r2SCAN+rVV10 gives Ru(0001) on Pd-ended PdCoO2(0001) (delafossite structure) a W$_{sep}$ of 4.91 J m⁻², a W$_{ad}$ (capped at 2γ_metal) of 4.91 J m⁻², an equilibrium wetting angle θ$_{eq}$ of 59 ° and a vertical distance across the interface of 2.25 angstrom.
DFT-r2SCAN predicts that CaMg3Si4O12 (space group P2/c) has an elastic shear modulus of 66 GPa and a modulus of elasticity in tension of 165 GPa.
r2SCAN+rVV10 predicts that vanadium silver arsenide (VAg$_2$As$_2$) (space group C2/m, No. 12) has a formation energy from the elements of -0.2 eV per atom.
SOGGA predicts that Ba2Ca2As2O (space group I4/mmm) has a m$_h$* (harmonic average over directions) of 0.179 m_0.